First-principles data

formula	symmetry	system	method	result
lead selenide (100) [Fm-3m] with a molybdenum ditelluride (0001) [P63/mmc] overlayer	-	-	r2SCAN+rVV10	ideal work of separation (W_sep) 0.395 J/m²; shortest interfacial contact distance 3.76 angstrom; interfacial dipole 0.0268 eV
ordered VMo0.5W0.5	Pmmm	-	DFT (PBEsol)	average volume per atom 14.2 Å³ per atom
Ca2YAl9	R-3m	-	r2SCAN meta-GGA	width of the hyperbolic frequency range 0.00 eV; mean ε2 over 800–2500 nm (interband only, no Drude term) 63
BaMn(PO4)2	P-3	at T = 600 K	r2SCAN+U	lattice contribution to the thermal conductivity 2.4 W/(m·K); lattice thermal conductivity without isotope scattering 2.4 W/(m·K); lattice thermal conductivity of a polycrystal with 100 nm grains 2.1 W/(m·K); thermal diffusivity α (lattice only) 0.84 mm²/s; isochoric volumetric heat capacity 2.83 MJ/(m³ K); heat-capacity-weighted anharmonic linewidth-to-frequency ratio in percent 4.2
CaSn	Cmcm	-	r2SCAN meta-GGA	C44 23.3 GPa; C55 35.7 GPa; C66 15.8 GPa
Mg2C	Fm-3m	-2.25% biaxial strain in the (001) plane, other dimensions held	optB88-vdW	electron effective mass m* 0.26 m_0
CuNbN2	R-3m	-	r2SCAN meta-GGA	bulk-to-shear modulus ratio 3.40; longitudinal elastic wave velocity (v_l) 6.90 km s⁻¹; transverse wave speed c_T 3.17 km s⁻¹; mean sound speed 3.57 km s⁻¹; Debye characteristic temperature 460 K; minimum lattice thermal conductivity 1.4 W/(m·K)
Cs2SrFeBr6	C2/m	-	r2SCAN+U+rVV10	formation enthalpy -1.80 eV atom⁻¹